First-principles data

compound & space group & case & functional & result \\
\hline
AgGaNb₂S₅ & Pmmm, No. 47 & - & r²SCAN+rVV10 & net magnetization 0.00 μ_B/atom \\
AgCuAl₂Te₄ & I4̄, No. 82 & - & r²SCAN+rVV10 & phononic thermal conductivity κ_ph parallel to the crystallographic a axis at 300 K from the BTE at the r2SCAN level 4.18 W m⁻¹ K⁻¹; lattice thermal conductivity along the b axis at 300 K (BTE, r2SCAN) 4.18 W m⁻¹ K⁻¹; lattice contribution to the c-axis thermal conductivity at 300 K from Boltzmann transport theory at the r2SCAN level 3.40 W m⁻¹ K⁻¹; Λ at κ_cum/κ_L = 0.5 (r2SCAN phonon BTE, 300 K) 132.9 nm; isotope-pure κ_ph at T = 300 K, averaged over directions (BTE, r2SCAN) 3.96 W m⁻¹ K⁻¹; τ_4ph⁻¹/τ_tot⁻¹ for heat-carrying modes (r2SCAN-BTE, T = 300 K) 20.0 % \\
Nb₆Co₁₆Si₇ & Fm3̄m, No. 225 & - & r²SCAN & bulk modulus 229 GPa \\
Y₄Si₂N & I4/mmm, No. 139 & - & PBEsol & average volume per atom 22.0 Å³/atom \\
Pb₄SnTe₅ & R3̄m, No. 166 & -1% biaxial strain parallel to (0001) & MACE-MPA-0 (machine-learned potential) & softest optical mode frequency at q = 0 (negative if unstable) 29.19 cm^-1 \\
TiRh₄Zn₂Al & P4/mmm, No. 123 & - & r²SCAN & intraband plasma frequency Ω_p 4.0 eV; Fermi velocity v_F (rms) 0.63 ×10⁶ m/s; electron–phonon coupling-weighted log-average phonon energy ħω_log 20 meV; Allen–Dynes root-mean-square phonon frequency ω_2 24 meV; λ⟨ω²⟩ 53 meV²; phonon energy at which the cumulative electron-phonon coupling λ(ω) reaches half its total 20 meV \\
double perovskite calcium magnesium tungstate & - & Nb_W defect & r²SCAN with HSE06 band edges & zero-phonon line for electron capture in charge state 0 3.73 eV; Franck–Condon shift for electron capture at charge 0 1.01 eV; avg. phonon energy (e⁻ capture at q = 0) 55 meV; lower bound on the HR factor for electron capture at charge 0 18.4; classical barrier for electron capture by multiphonon emission at a center of charge 0 1.83 eV; PL peak position for radiative electron capture by the 0 charge state 2.72 eV \\
(001) Sr₃TiRuO₇ surface & I4mm, No. 107 & O-terminated, with Sr beneath & r²SCAN & mean specific surface energy 0.75 J/m2; isotropic part of the mean tensile surface stress 1.3 N/m \\